BaGeF₆ (R3̄m, #166), K_Ba defect; r²SCAN with HSE06 band edges (remark: further charges may be stable); unpaired electron count at charge 0: 1; unpaired electron count at charge -1: 0.00